Within r²SCAN+rVV10, Si(NH₃)H₃ in R3̄m is found to have a net moment of 0.00 μB per atom.
KMgI₃ in P6₃/mmc (temperature: 300) was studied in PET-OMAD, anharmonic (SCPH), at 300 K (on a structure that the potential relaxed and DFT didn't), where its volume at 300 K by SCPH in a learned potential equals 39.88 Å³ per atom.